Within DFT-HSE06, Hf-site Sr paired with Hf-site W in ordered Hf0.5Zr0.5O2 [Pc] (ordered alloy structure) (remark: the host may rearrange around Sr_Hf–W_Hf(+3); shallow levels aren't counted) is found to have a max. stable charge state of 3 e.
O-site N paired with Ge-site Y in alpha-quartz germanium oxide [P3121] was studied in DFT-HSE06 (remark: N_O–Y_Ge(+3) can rearrange into a lower defect; N_O–Y_Ge(+3) may not be converged; N_O–Y_Ge can rearrange into a lower defect; a lower state of N_O–Y_Ge(+3) may be missing; shallow levels aren't counted), where its max. stable charge state equals 3 e.
Zn on Y's site in cubic Y2O3 [Ia-3] was studied in DFT-HSE06 (remark: the host may rearrange around Zn_Y(+2); shallow levels aren't counted), where its max. stable charge state equals 2 e.
Mg-site Li in magnesia was studied in DFT-HSE06 (remark: shallow levels aren't counted), where its max. stable charge state equals 1 e and its lowest stable charge state q_min equals -1 e.
Within DFT-HSE06, a Zn substitutional paired with a Li interstitial in silicon (remark: shallow levels aren't counted) is found to have a max. stable charge state of 0 e and a lowest stable charge state q_min of -1 e.
Hf-site Al in o-hafnium dioxide [Pca21] was studied in DFT-HSE06 (remark: the host may rearrange around Al_Hf(+1); shallow levels aren't counted), where its max. stable charge state equals 1 e.
Within DFT-HSE06, Ga on Al's site next to Mg on Al's site in wurtzite AlN [P63mc] (remark: shallow levels aren't counted) is found to have a max. stable charge state of 0 e and a lowest stable charge state q_min of -1 e.
N on P's site next to O on P's site in zinc-blende GaP [F-43m] was studied in DFT-HSE06 (remark: shallow levels aren't counted), where its max. stable charge state equals 1 e and its lowest stable charge state q_min equals -1 e.
Ga-site In paired with O-site N in monoclinic gallia was studied in DFT-HSE06 (remark: In_Ga–N_O(+5) can rearrange into a lower defect; the host may rearrange around In_Ga–N_O(+5); In_Ga–N_O(+5) may not be converged; shallow levels aren't counted), where its max. stable charge state equals 5 e.
Within DFT-HSE06, a B-on-N antisite defect paired with a vacant N site in h-boron nitride (remark: shallow levels aren't counted) is found to have a max. stable charge state of 1 e.
S-site Cl in molybdenite (molybdenum(IV) sulfide) [P63/mmc] was studied in DFT-HSE06 (remark: shallow levels aren't counted), where its max. stable charge state equals 1 e and its lowest stable charge state q_min equals 0 e.
Ge-site Sn paired with a vacant Ge site in zinc blende Si0.5Ge0.5 (ordered alloy structure) was studied in DFT-HSE06 (remark: Sn_Ge–v_Ge(0) can rearrange into a lower defect; shallow levels aren't counted), where its max. stable charge state equals 0 e.
Within DFT-HSE06, Si-site vanadium paired with a native C interstitial in 4H-silicon carbide (remark: shallow levels aren't counted) is found to have a max. stable charge state of 3 e and a lowest stable charge state q_min of -1 e.
Al on La's site next to Sr on La's site in hexagonal La2O3 [P-3m1] was studied in DFT-HSE06 (remark: the host may rearrange around Al_La–Sr_La(+1); shallow levels aren't counted), where its max. stable charge state equals 1 e.
F on O's site next to Y on Zr's site in ZrSiO4 [I41/amd] was studied in DFT-HSE06 (remark: shallow levels aren't counted), where its max. stable charge state equals 1 e.
Within DFT-HSE06, Zr-site Ca paired with Zr-site La in baddeleyite (zirconium oxide) (remark: the host may rearrange around Ca_Zr–La_Zr(+2); shallow levels aren't counted) is found to have a max. stable charge state of 2 e.
A vacant O site in ceria (cerium(IV) oxide) was studied in DFT-HSE06 (remark: shallow levels aren't counted), where its max. stable charge state equals 2 e.